Calculated properties

formula	space group	system	functional	linear specific heat coefficient γ [mJ/(mol K²)]
Fe7Ni3	C2/m	+1% [001] uniaxial strain	PBEsol+DMFT	204.3
CrIr7	Fm-3m	+3% biaxial strain in the (111) plane	PBEsol+DMFT	37.384
HfVSn2S8	P3m1	-0.5% (0001) biaxial strain	PBEsol+DMFT	50.54
ZrVP	I4/mmm	-	PBEsol+DMFT	5.427
FeCo4Sn5	P4/mmm	on the lattice of FeCo4Al5	PBEsol+DMFT	17.91
Mn8N	Fm-3m	-	PBEsol+DMFT	35.361
VAuGa	P-62m	on the lattice of VIrGa	PBEsol+DMFT	26.958
Sc3HfCo4	Pmmm	-1.5% biaxial strain in the (001) plane	PBEsol+DMFT	22.944